Simulation summary

With MACE-MPA-0 (machine-learned potential), we obtain for CeSn$_3$O$_8$ in Pm$\bar{3}$m (remark: doubtful: the cell and its end members may not have kept one structure) a mixing enthalpy with respect to Fm$\bar{3}$m CeO$_2$ and Fm$\bar{3}$m SnO$_2$ of 79.27 meV atom⁻¹.